DFT results

With non-SCC DFTB (tight binding), we obtain for SiC in P63/mmc, #194 a volume of the conventional unit cell of 46.01 Å³ and a number of atoms in the cell of 4.
With HSE06, we obtain for Ag2AuTlTiS4 in P-42m a volume of the conventional unit cell of 234.9 Å³, a number of formula units Z of 1 and a volume per atom of 26.10 Å³.